Calculated properties

[DFT (r2SCAN)] Fe2BaP2(0 0 1) (space group I4/mmm, no. 139), a half layer of Ba termination above P: μ_loc (topmost Fe atoms) = 2.59 μB
[DFT (r2SCAN)] MgLaCa (space group I4mm, no. 107): net magnetization = 0.00 μB/atom
[DFT (r2SCAN)] a-NiSi (atomic ratio Ni:Si = 66:34) (remark: a learned potential made the glass; not converged): thermopower at 300 K = 2.6 μV/K
[r2SCAN+rVV10] ScKTeSe (space group R3m, no. 160): density of states effective mass for electrons = 2.0 m₀, effective DOS N_c (T = 300 K) = 7.3e+19 per cm³, energy difference between the first and second conduction bands = 1.18 eV, hole mass = 0.50 m₀, hole density-of-states effective mass = 1.1 m₀, VB effective density of states at 300 K = 2.9e+19 per cm³
[DFT (r2SCAN)] a-ZrAlCu (atomic ratio Zr:Al:Cu = 72:16:12) (remark: a learned potential made the glass): mass density = 6.217 g/cm3, average CN = 12.2, average bond length d_avg = 3.080 Å, formation energy per atom (E_form) = -0.0944 eV atom⁻¹
[DFT (PBEsol)] InIrCa (space group Pnma, no. 62): bulk modulus K = 91 GPa
[N12] SrBaLi2P2 (space group P-3m1, no. 164): electron band mass = 0.45 m₀
[DFT (r2SCAN)] AlPt9Ti2 (space group P4/mmm, no. 123): principal component of the electric field gradient at the titanium site = 0.15 ×10²¹ V/m², EFG asymmetry parameter η at the Ti site = 0.00, absolute value of the nuclear quadrupole coupling constant of titanium = 0.913 MHz, highest pure quadrupole resonance frequency of titanium = 0.196 MHz, principal component of the electric field gradient at the aluminum site = 0.09 ×10²¹ V/m², EFG asymmetry parameter η at the Al site = 0.00
[r2SCAN+rVV10] CaSr3H4Br4 (space group P4mm, no. 99): hole effective mass in the ab plane = 1.9 m₀, hole eff. mass (c direction) = 0.47 m₀
[Boltzmann transport at a constant relaxation time (r2SCAN's bands fitted to HSE06's, with spin-orbit coupling)] La2GeTe (space group R-3m, no. 166): undoped Seebeck coefficient at 300 K = -19 μV/K, inertial (conductivity) effective mass at 300 K with 10²⁰ electrons/cm³ = 0.19 m₀, CRTA Seebeck coefficient α at an n-type carrier density of 10²⁰ cm⁻³ and 300 K = -24 μV/K, conductivity effective mass at a hole concentration of 10²⁰ cm⁻³ and 300 K = 0.39 m₀, p-type Seebeck coefficient S (CRTA, p = 10²⁰ cm⁻³, T = 300 K) = -12 μV/K, N_v*K* for electrons (n = 10²⁰ cm⁻³, T = 300 K) = 4.1
[DFT (PBEsol)] AlIrCoTa (space group Pmmm, no. 47): net magnetization = 0.14 μB/atom
[r2SCAN+SOC] MgSr2Sb2 (space group Cmc2_1, no. 36): formation energy per atom = -1.13 eV atom⁻¹
[DFT (r2SCAN)] In2Mg4Ba (space group R-3m, no. 166): Ba-5d N(E_F) per eV per Ba atom = 0.77, In-5s N(E_F) per eV per In atom = 0.019, In-5p N(E_F) per eV per In atom = 0.57
[r2SCAN+rVV10 with HSE06 band edges] cubic CaS(100) grown on InSe(0001) (P6_3/mmc): valence-band edge of CaS above that of InSe = 0.0652 eV, conduction-band edge of CaS above that of InSe = 2.34 eV
[r2SCAN with HSE06 band edges] BeTe(001) covered by VRh3 (remark: this method failed its lab check): n-type SBH = 2.26 eV, p-type SBH = 0.15 eV
[r2SCAN+rVV10 with HSE06 band edges] Zn2SrSb2 (space group P-3m1, no. 164), La at the Sr position, growth conditions most conducive to defect formation: formation energy at the VBM for charge state +1 = 0.16 eV, formation energy at the VBM for charge state 0 = 0.54 eV
[DFT (PBEsol)] AgKCl3 (space group C2/c, no. 15), Sr at the K position, 1-in-6 replacement (remark: doubtful): net spin magnetization integrated over the cell = 0.080 μB, maximum atom-resolved spin moment = 0.072 μB
[rVV10] HgP2 (space group P63/mmc): lowest optical phonon frequency at Γ (imaginary shown as negative) = 13.23 cm-1
[DFT (PBEsol)] AgScS2 (space group P3m1, no. 156): Debye temperature from elastic constants = 271.6 K
[r2SCAN+rVV10] SnIn4CaS8 (space group R3m, no. 160): density of states at the Fermi level with spin-orbit coupling = 0.22 per eV per atom
[r2SCAN+rVV10] AlTeBr (space group C2/m, no. 12): 3p orbital population per Al atom (occupied states) = 1.7, 5s orbital population per Te atom (occupied states) = 1.7, tellurium 5s band centre (filled states only, valence band top at zero) = -10.09 eV, 5p orbital population per Te atom (occupied states) = 4.3, tellurium 5p band centre (filled states only, valence band top at zero) = -1.74 eV, 4p orbital population per Br atom (occupied states) = 5.4
[r2SCAN+rVV10] ZrSnSiO6 (space group Pmna): formation energy per atom = -2.92 eV atom⁻¹
[DFT (r2SCAN)] Ga5Zn5Ag2 (space group C2/m, no. 12): Ag-4d N(E_F) per eV per Ag atom = 0.059, Zn-3d N(E_F) per eV per Zn atom = 0.012, Ga-4s N(E_F) per eV per Ga atom = 0.14, Ga-4p N(E_F) per eV per Ga atom = 0.35
[r2SCAN+rVV10 with HSE06 band edges] cubic SiGe(110) grown on monoclinic ZrMo2O8(001): valence-band edge of SiGe above that of ZrMo2O8 = 2.98 eV, conduction-band edge of SiGe above that of ZrMo2O8 = -0.339 eV